Simulation summary

Rb3 Ta1 Te4 in No. 217 by r2SCAN+rVV10 shifted to the HSE06 gap => refractive index in the long-wavelength limit 2.32, electronic contribution to the dielectric constant 5.39, real refractive index (589 nm) 2.85, direct absorption edge (α = 1 μm⁻¹) 2.02 eV, calculated optical absorption onset relative to Eg 0.00 eV, direct absorption edge (α = 10 μm⁻¹) 2.43 eV
C2 N2 O6 S2 in No. 15 by HSE06+D3(BJ) (remark: doubtful) => harmonic average of the effective mass of holes over crystal directions 7.537 m_e
In2 Mg1 O4 in No. 74 by DFT (r2SCAN) => F_vib(50 K) 64 meV per atom, F_vib(100 K) 62 meV per atom, F_vib(200 K) 54 meV per atom, F_vib(298 K) 38 meV per atom, F_vib(600 K) -48 meV per atom, F_vib(1000 K) -218 meV per atom
ZnTe(110) covered by TaNi2Ga by r2SCAN with HSE06 band edges (remark: this method failed its lab check) => n-type barrier height 0.95 eV, p-type barrier height 1.00 eV